Calculated properties

Calculations on BaYZn4 (C2/m) with DFT (PBEsol) yield a volume per atom of 22.8 Å^3/atom.

With MACE-MPA-0 (machine-learned potential), we obtain for Rh2BiSbS2 (#4) (2 + 2 superlattice) a volume per atom of 19.4 Å^3/atom.

Calculations on KTlO2 (#160) with SOGGA yield a volume per atom of 15.7 Å^3/atom.

Calculations on Y3As2 (#166) with HSE06 hybrid DFT yield a volume per atom of 27.9 Å^3/atom.

Calculations on SrZn2P2 (#164) with r²SCAN+rVV10 yield a volume per atom of 20.2 Å^3/atom.

With HSEsol, we obtain for YNiB2 (#38) a volume per atom of 13.3 Å^3/atom.

Calculations on Fe2SeS2 (#59) with r²SCAN+rVV10 yield a volume per atom of 21.8 Å^3/atom.

Calculations on C15H13FN2O (P21) with r²SCAN+rVV10 yield a volume per atom of 9.5 Å^3/atom.